Calculated properties

Crystal & Space group & Case & Method & Remark & Result \\
\hline
hexagonal GaCd2Mg6 & No. 189 & - & r2SCAN & - & permittivity at 633 nm (ε1) -32; permittivity at 633 nm (ε2) 27 \\
trigonal AgAlSe2O8 & No. 147 & - & r2SCAN & - & distance to the next valence band 0.00 eV \\
RbSbS3 & P21 & gap: HSE06, wavelength: 589, thickness: 500 & an independent-particle absorption spectrum (r2SCAN+rVV10, shifted to HSE06's gap) & - & computed height of the onset of absorption above the band gap 0.19 eV; refractive index at 589 nm 2.56; birefringence at 589 nm 0.319 \\
monoclinic Re3P4 & No. 12 & - & r2SCAN & - & mean phonon frequency (Re) 162 cm-1; mean phonon frequency (P) 333 cm-1 \\
La4AsP3 & Cmmm & - & r2SCAN+rVV10 & - & states at the Fermi level per eV per atom of its element (La 5d) 0.010; states at the Fermi level per eV per atom of its element (La 4f) 0.004; states at the Fermi level per eV per atom of its element (As 4s) 0.00; states at the Fermi level per eV per atom of its element (As 4p) 0.024; states at the Fermi level per eV per atom of its element (P 3p) 0.018 \\
cubic Laves phase NdPt2 (100)/orthorhombic Ba3P4 (110) & - & - & r2SCAN+rVV10 & - & shortest distance across 2.41 Å \\
orthorhombic copper zinc germanium sulfide (Cu2ZnGeS4) & No. 40 & (001) biaxial strain, ε = -2% & r2SCAN & - & median energy of the optical transitions 5.008 eV; energy relative to the unstrained cell 4.957 meV/atom; mean in-plane stress, positive in tension -2.144 GPa \\
Pd on Cd2SeTe(001) & - & - & r2SCAN with HSE06 band edges & this method failed a lab check: a barrier's change between two contacts on one III–V crystal; this method failed a lab check: a barrier's change between two nitrides or other such compounds on Si or Ge & hole barrier 0.88 eV \\
monoclinic C6H16ClIN2Zn & No. 15 & at 3 GPa & LDA+U & - & computed smallest direct gap 4.664 eV \\
Mn2Ni5Sn & Pbam & - & r2SCAN & - & site moments (Mn) 3.65 μB; site moments (Sn) -0.05 μB \\
tetragonal CdNb2Zr & No. 131 & - & rVV10 & - & density of states within about 0.4 eV of the Fermi level 1.200 states/eV per atom \\
orthorhombic SnZrGe & No. 63 & - & r2SCAN & - & volume 20.6 Å³/atom \\
orthorhombic CuLaBaTeSe2 & No. 63 & - & r2SCAN with spin–orbit coupling & The undoped crystal's own electrons and holes change the coefficient by 10 μV/K or more up to 10¹⁸ per cm³ at 900 K, and the second set's often at heavier doping and lower temperature too. Those values hang on the gap, and on giving electrons and holes the same relaxation time. r2SCAN usually makes a gap too narrow. HSE06 gives these bands a gap of 1.56 eV & undoped conductivity over relaxation time (a, 600 K) 7.8e-05 ×10¹⁸ per Ω m s; undoped conductivity over relaxation time (a, 900 K) 0.0067 ×10¹⁸ per Ω m s; undoped conductivity over relaxation time (b, 600 K) 1.9e-05 ×10¹⁸ per Ω m s; undoped conductivity over relaxation time (b, 900 K) 0.0017 ×10¹⁸ per Ω m s; undoped conductivity over relaxation time (c, 600 K) 3.2e-05 ×10¹⁸ per Ω m s; undoped conductivity over relaxation time (c, 900 K) 0.0028 ×10¹⁸ per Ω m s \\
Y3Pd4 & R-3 & (10-11) surface, ending in half a plane of Pd over Pd and Y & r2SCAN & - & tensile surface stress averaged over directions 1.4 N/m \\
triclinic C29H29NO8S2 & No. 1 & - & r2SCAN+rVV10 & - & mean Bader basin volume (C) 10.0 Å³; mean Bader basin volume (H) 6.5 Å³; mean Bader basin volume (O) 17.6 Å³; mean Bader basin volume (N) 10.6 Å³; mean Bader basin volume (S) 5.6 Å³ \\
monoclinic AgSbH2Cl8 & No. 12 & - & r2SCAN+rVV10 & - & mean Bader basin volume (Ag) 19.6 Å³; mean Bader basin volume (Sb) 12.3 Å³; mean Bader basin volume (H) 3.9 Å³; mean Bader basin volume (Cl) 30.0 Å³ \\
trigonal Bi2Mg2Ca & No. 164 & iron at the magnesium position (Fe_Mg) & r2SCAN+rVV10 with HSE06 band edges & - & zero phonon line (hole capture at charge -1) 0.59 eV; relaxation energy (hole capture at charge -1) 0.19 eV; mean phonon energy (hole capture at charge -1) 20 meV; lower bound on the Huang Rhys factor (hole capture at charge -1) 9.6; classical barrier to nonradiative capture (hole capture at charge -1) 0.21 eV; emission peak if radiative (hole capture at charge -1) 0.40 eV \\
monoclinic CdAg2SiSe3S & No. 8 & fluorine at the sulfur position (F_S) & r2SCAN+rVV10 with HSE06 band edges & further charges may be stable & transition level above valence band (+1/-1) 0.92 eV; transition level below conduction band (+1/-1) 0.59 eV \\
cubic Y2O3 & Ia-3 & interstitial Y, in the growth that favours it most & r2SCAN with HSE06 band edges & - & formation energy with Fermi level at valence band top (charge +3) -8.62 eV \\
hexagonal InPdPtPr & No. 186 & - & PBEsol & - & density 11.33 g/cm³; mean distance to the nearest neighbour 2.818 Å; lattice constant a 4.583 Å; lattice constant c 8.982 Å; mean distance from the Pr site to its 8 nearest neighbours 3.025 Å \\
Pb4CdS4Se & R3m & - & MACE-MPA-0 (machine-learned potential) & - & energy of formation -0.53 eV/atom \\
monoclinic V3AlO6 & No. 5 & - & r2SCAN+U & has imaginary modes; without LO-TO splitting & top optical phonon 751 cm-1 \\
FrBaPSe4 & P21/m & - & r2SCAN+rVV10 & - & mean Bader basin volume (Fr) 43.6 Å³; mean Bader basin volume (Ba) 27.2 Å³; mean Bader basin volume (P) 14.5 Å³; mean Bader basin volume (Se) 36.8 Å³ \\
rhombohedral NiCaF6 & No. 148 & +4.5% [1-100] uniaxial strain & AM05 & - & computed smallest direct gap 1.458 eV \\
cubic barium aluminum tantalate (Ba2AlTaO6) & No. 225 & - & r2SCAN & - & volume 12.7 Å³/atom \\
monoclinic Au3Pd6Sb & No. 11 & - & r2SCAN & - & energy of formation -0.23 eV/atom \\
trigonal Ti4CAs2P & No. 164 & - & r2SCAN & - & unscreened plasma energy of free electrons 3.17 eV; least unscreened plasma energy over polarisations 2.51 eV; lowest plasmon 20.03 eV; sunlight absorbed by an opaque piece 47 %; daylight through a 10 nm film 26 %; width of hyperbolic range 0.00 eV \\
BiNF3 & C2/c & - & r2SCAN & - & electrons per atom (filled shells, Bi 6s) 1.8; band centre from the valence band top (filled shells, Bi 6s) -6.85 eV; electrons per atom (filled shells, Bi 6p) 1.0; band centre from the valence band top (filled shells, Bi 6p) -3.26 eV; electrons per atom (filled shells, N 2p) 3.0; band centre from the valence band top (filled shells, N 2p) -3.66 eV \\
(11-20) hexagonal NbTiCAs surface & No. 187 & 8.1 Å thick layer & PBEsol & - & surface energy 2.50 J/m2 \\
cubic Ba2MgWO6 (110) with a bcc Nb (110) overlayer & - & - & r2SCAN+rVV10 with HSE06 band edges & this method failed a lab check: a barrier's change between two metals on one substrate & electron barrier 0.185 eV; hole barrier 4.10 eV \\
hexagonal Zn6Pd4Sr & No. 187 & - & r2SCAN & - & nearest neighbours (Pd–Zn) 2.55 Å; nearest neighbours (Sr–Pd) 3.27 Å \\
orthorhombic TiSSe & No. 62 & - & HSE06 & - & computed band gap 0.53 eV \\